Compound; Theory; Result
In0.25Ga0.75P0.9375Sb0.0625/Ge on GaAs(110); HSE06 with spin–orbit coupling; "valence band step from Ge to In₀.₂₅Ga₀.₇₅P₀.₉₃₇₅Sb₀.₀₆₂₅ -0.784 eV; calculated bandgap of In₀.₂₅Ga₀.₇₅P₀.₉₃₇₅Sb₀.₀₆₂₅ 1.744 eV; calculated bandgap of Ge 0.711 eV"
junction between GaAs and Ge₀.₉₃₇₅Si₀.₀₆₂₅, strained to GaAs (110); HSE06 with spin–orbit coupling; "valence band step from Ge0.9375Si0.0625 to GaAs -0.537 eV; calculated bandgap of GaAs 1.304 eV; calculated bandgap of Ge0.9375Si0.0625 0.736 eV"
junction between Ba₀.₅Sr₀.₅Zr₀.₇₅Hf₀.₂₅O₃ and Ba₀.₅Ca₀.₅Zr₀.₇₅Ge₀.₂₅O₃, strained to Ba₀.₅Sr₀.₅Zr₀.₇₅Hf₀.₂₅O₃ (001); a dielectric-dependent hybrid with spin–orbit coupling; "valence band step from Ba₀.₅Ca₀.₅Zr₀.₇₅Ge₀.₂₅O₃ to Ba₀.₅Sr₀.₅Zr₀.₇₅Hf₀.₂₅O₃ -0.050 eV; calculated bandgap of Ba₀.₅Sr₀.₅Zr₀.₇₅Hf₀.₂₅O₃ 5.609 eV; calculated bandgap of Ba₀.₅Ca₀.₅Zr₀.₇₅Ge₀.₂₅O₃ 5.665 eV"
junction between PbTi₀.₅Zr₀.₅O₃ and PbSn₀.₂₅Hf₀.₇₅O₃, strained to PbZr₀.₇₅Ti₀.₂₅O₃ (001); a dielectric-dependent hybrid with spin–orbit coupling; "valence band step from PbSn0.25Hf0.75O3 to PbTi0.5Zr0.5O3 0.131 eV; calculated bandgap of PbTi0.5Zr0.5O3 3.165 eV; calculated bandgap of PbSn0.25Hf0.75O3 3.633 eV"